Calculated properties

Q: What does r2SCAN give for PdAuBi in I4mm?
A: The CIE L* is 80, the colour parameter a* is -2, the CIELAB b* (+ yellow, − blue) is -3 and the CIELAB chroma is 4.

Q: What does r2SCAN give for Sr2In7Ga in P-4m2?
A: The CIE L* is 81, the colour parameter a* is 2, the CIELAB b* (+ yellow, − blue) is -8 and the CIELAB chroma is 8.